Sc5Mg2Ir2In in P4/mbm, no. 127 was studied in DFT (r2SCAN), where its nearest-neighbour bond length d(Sc–Ir) equals 2.60 Å, its nearest-neighbour bond length d(Sc–In) equals 3.05 Å and its nearest-neighbour bond length d(Mg–Ir) equals 3.14 Å.
Within DFT (r2SCAN), Ag8Ga7SbO16 (111) in P1, no. 1 (remark: may be polar) is found to have a specific surface energy of 0.82 J m⁻².
Within DFT (r2SCAN), PrRu3B2 in P6/mmm, no. 191 is found to have an enthalpy of formation of -0.42 eV per atom.
Within DFT (r2SCAN), Pd8Ga2As in C2/m, no. 12 is found to have a number of 4d electrons per palladium atom in filled states of 9.3, a centroid of the occupied Pd 4d PDOS (EF = 0) of -2.88 eV, a number of 4s electrons per gallium atom in filled states of 1.2, a centroid of the occupied Ga 4s PDOS (EF = 0) of -7.13 eV, a number of 4p electrons per gallium atom in filled states of 2.0 and a centroid of the occupied Ga 4p PDOS (EF = 0) of -3.82 eV.
SrGa3(BO3)4 in R32, no. 155 was studied in DFT (r2SCAN) (remark: may be too low, without LO-TO splitting), where its maximum phonon frequency equals 1318 1/cm.
Within OFR2, NaHSe in Ama2 is found to have a calculated largest spacing between adjacent energy levels near the Fermi level of 2.839 eV and a calculated occupied-unoccupied gap of 2.839 eV.
Within DFT (PBEsol), CaMg2Pt2 in I4/mmm, no. 139 is found to have a DOS near EF (about ±0.2 eV) of 0.356 states/eV per atom, a Voigt–Reuss–Hill shear modulus of 26.05 GPa, a Hill-averaged Young's modulus of 70.49 GPa, a C11 of 99.51 GPa, a C12 of 56.98 GPa and a C13 of 68.93 GPa.
Ca2NiTe4O10Cl2 in P-1, no. 2 was studied in r2SCAN+U, where its magnetic moment per atom equals 0.11 μB/atom.